Task: estimate the r2SCAN+rVV10 result for CdTe(100) [F-43m] with an AuSn(10-11) [P6_3/mmc] overlayer.
Answer: smallest cross-interface atomic separation 2.74 Å and interfacial dipole energy 0.186 eV